First-principles data

* AgCaSrTe$_3$ [#63]: r²SCAN+rVV10 N_4d(E$_F$) of Ag in states/(eV·Ag atom) 0.26, N_4d(E$_F$) of Sr in states/(eV·Sr atom) 0.13, N_3d(E$_F$) of Ca in states/(eV·Ca atom) 0.15, N_5s(E$_F$) of Te in states/(eV·Te atom) 0.006, N_5p(E$_F$) of Te in states/(eV·Te atom) 0.86
* InY$_6$As$_2$Te$_3$ [#12]: r²SCAN+rVV10 N_4d(E$_F$) of Y in states/(eV·Y atom) 0.47, N_5s(E$_F$) of In in states/(eV·In atom) 0.003, N_5p(E$_F$) of In in states/(eV·In atom) 0.39, N_4s(E$_F$) of As in states/(eV·As atom) 0.003, N_4p(E$_F$) of As in states/(eV·As atom) 0.050, N_5s(E$_F$) of Te in states/(eV·Te atom) 0.003
* La2RuAuC [P4/mmm]: r2SCAN N_5d(E$_F$) of La in states/(eV·La atom) 0.54, N_4f(E$_F$) of La in states/(eV·La atom) 0.057, N_4d(E$_F$) of Ru in states/(eV·Ru atom) 0.48, N_5d(E$_F$) of Au in states/(eV·Au atom) 0.075, N_2p(E$_F$) of C in states/(eV·C atom) 0.18
* Au$_2$RhSr$_6$ [#14]: r2SCAN N_4d(E$_F$) of Sr in states/(eV·Sr atom) 0.50, N_4d(E$_F$) of Rh in states/(eV·Rh atom) 0.13, N_5d(E$_F$) of Au in states/(eV·Au atom) 0.022
* Heusler InAu$_2$Nd: r2SCAN N_5d(E$_F$) of Nd in states/(eV·Nd atom) 0.61, N_5d(E$_F$) of Au in states/(eV·Au atom) 0.078, N_5s(E$_F$) of In in states/(eV·In atom) 0.027, N_5p(E$_F$) of In in states/(eV·In atom) 0.49
* CuRuCa [#74]: r2SCAN N_3d(E$_F$) of Ca in states/(eV·Ca atom) 0.16, N_4d(E$_F$) of Ru in states/(eV·Ru atom) 0.71, N_3d(E$_F$) of Cu in states/(eV·Cu atom) 0.12
* Mg3Pt12Zn [P4/mmm]: r2SCAN N_5d(E$_F$) of Pt in states/(eV·Pt atom) 0.91, N_3d(E$_F$) of Zn in states/(eV·Zn atom) 0.023
* Cu$_2$TaHfGe$_4$ [#99]: r2SCAN N_5d(E$_F$) of Hf in states/(eV·Hf atom) 0.31, N_5d(E$_F$) of Ta in states/(eV·Ta atom) 0.33, N_3d(E$_F$) of Cu in states/(eV·Cu atom) 0.051, N_4s(E$_F$) of Ge in states/(eV·Ge atom) 0.012, N_4p(E$_F$) of Ge in states/(eV·Ge atom) 0.12
* CuCo$_6$Y$_{12}$ [#204]: r2SCAN N_4d(E$_F$) of Y in states/(eV·Y atom) 0.67, N_3d(E$_F$) of Co in states/(eV·Co atom) 0.52, N_3d(E$_F$) of Cu in states/(eV·Cu atom) 0.042
* Cu$_4$KCl$_7$ [#31]: r²SCAN+U+rVV10 N_3d(E$_F$) of Cu in states/(eV·Cu atom) 0.27, N_3p(E$_F$) of Cl in states/(eV·Cl atom) 0.089
* Cr2Ni3Pt4 [C2/m]: r2SCAN N_3d(E$_F$) of Cr in states/(eV·Cr atom) 0.82, N_3d(E$_F$) of Ni in states/(eV·Ni atom) 1.19, N_5d(E$_F$) of Pt in states/(eV·Pt atom) 0.57
* Zn$_2$Mg$_4$Ca [#65]: r2SCAN N_3d(E$_F$) of Ca in states/(eV·Ca atom) 0.63, N_3d(E$_F$) of Zn in states/(eV·Zn atom) 0.005
* Ga$_3$ZnNi$_2$La$_2$ [#65]: r2SCAN N_5d(E$_F$) of La in states/(eV·La atom) 0.90, N_4f(E$_F$) of La in states/(eV·La atom) 0.090, N_3d(E$_F$) of Ni in states/(eV·Ni atom) 0.53, N_3d(E$_F$) of Zn in states/(eV·Zn atom) 0.010, N_4s(E$_F$) of Ga in states/(eV·Ga atom) 0.016, N_4p(E$_F$) of Ga in states/(eV·Ga atom) 0.60
* Os$_2$CoBa$_4$O$_{12}$ [#166]: r²SCAN+U N_5d(E$_F$) of Ba in states/(eV·Ba atom) 0.061, N_3d(E$_F$) of Co in states/(eV·Co atom) 0.11, N_5d(E$_F$) of Os in states/(eV·Os atom) 1.16, N_2p(E$_F$) of O in states/(eV·O atom) 0.21
* Nb4Mo2Sn3C3 [C2/c]: r2SCAN N_4d(E$_F$) of Nb in states/(eV·Nb atom) 0.80, N_4d(E$_F$) of Mo in states/(eV·Mo atom) 0.99, N_5s(E$_F$) of Sn in states/(eV·Sn atom) 0.038, N_5p(E$_F$) of Sn in states/(eV·Sn atom) 0.23, N_2p(E$_F$) of C in states/(eV·C atom) 0.096
* GaRh$_6$Mo [#123]: r2SCAN N_4d(E$_F$) of Mo in states/(eV·Mo atom) 0.76, N_4d(E$_F$) of Rh in states/(eV·Rh atom) 0.65, N_4s(E$_F$) of Ga in states/(eV·Ga atom) 0.065, N_4p(E$_F$) of Ga in states/(eV·Ga atom) 0.11